{"compound": "half-Heusler ZrPdGe", "method": "PET-OMat-S (machine-learned potential)", "longitudinal speed of sound in a polycrystal [km/s]": 5.011, "transverse speed of sound in a polycrystal [km/s]": 2.568, "elastic Debye temperature [K]": 317.7}
{"compound": "orthorhombic Sc2Co2MnCuGe4", "space_group": "C222", "method": "DFT-PBEsol", "longitudinal speed of sound in a polycrystal [km/s]": 5.480, "transverse speed of sound in a polycrystal [km/s]": 2.762, "elastic Debye temperature [K]": 375.7}
{"compound": "cubic InTi4NiSe8", "space_group": "F-43m", "method": "PET-OMat-S (machine-learned potential)", "longitudinal speed of sound in a polycrystal [km/s]": 4.433, "transverse speed of sound in a polycrystal [km/s]": 2.094, "elastic Debye temperature [K]": 250.4}
{"compound": "cubic Pb3SnO", "space_group": "Pm-3m", "method": "MACE-MPA-0 (machine-learned potential)", "longitudinal speed of sound in a polycrystal [km/s]": 3.012, "transverse speed of sound in a polycrystal [km/s]": 1.341, "elastic Debye temperature [K]": 151.9}
{"compound": "cubic SnO2", "space_group": "Fd-3m", "method": "SevenNet-l3i5 (machine-learned potential)", "longitudinal speed of sound in a polycrystal [km/s]": 5.175, "transverse speed of sound in a polycrystal [km/s]": 2.962, "elastic Debye temperature [K]": 393.8, "measured": "SnO2 (P42/mnm): Debye temperature = 570 K; SnO2 (rutile, P42/mnm): longitudinal speed of sound = 7.02 km/s, transverse speed of sound = 3.75 km/s (polycrystal)"}
{"compound": "cubic Mg3GeO", "space_group": "Pm-3m", "method": "DFT-PBEsol", "longitudinal speed of sound in a polycrystal [km/s]": 6.685, "transverse speed of sound in a polycrystal [km/s]": 4.093, "elastic Debye temperature [K]": 546.7}
{"compound": "tetragonal NbW3", "space_group": "P4/mmm", "method": "DFT-r2SCAN", "longitudinal speed of sound in a polycrystal [km/s]": 5.245, "transverse speed of sound in a polycrystal [km/s]": 2.770, "elastic Debye temperature [K]": 363.1}
{"compound": "cubic BaMoSe3", "space_group": "Pm-3m", "method": "PET-OMat-S (machine-learned potential)", "longitudinal speed of sound in a polycrystal [km/s]": 3.891, "transverse speed of sound in a polycrystal [km/s]": 1.824, "elastic Debye temperature [K]": 206.4}
{"compound": "cubic CoF3", "space_group": "Pm-3m", "method": "DFT-r2SCAN", "remark": "doubtful", "longitudinal speed of sound in a polycrystal [km/s]": 7.125, "transverse speed of sound in a polycrystal [km/s]": 3.593, "elastic Debye temperature [K]": 501.8}
{"compound": "trigonal Zr2ScAl9", "space_group": "P-3m1", "method": "DFT-PBEsol", "longitudinal speed of sound in a polycrystal [km/s]": 7.117, "transverse speed of sound in a polycrystal [km/s]": 4.226, "elastic Debye temperature [K]": 543.0}
{"compound": "zinc-blende HgSe", "space_group": "F-43m", "method": "Stillinger-Weber (force field)", "longitudinal speed of sound in a polycrystal [km/s]": 3.050, "transverse speed of sound in a polycrystal [km/s]": 1.510, "elastic Debye temperature [K]": 165.9, "measured": "Debye temperature = 151 K"}
{"compound": "cubic NpTe", "space_group": "Pm-3m", "method": "MACE-MPA-0 (machine-learned potential)", "longitudinal speed of sound in a polycrystal [km/s]": 3.148, "transverse speed of sound in a polycrystal [km/s]": 1.738, "elastic Debye temperature [K]": 193.5}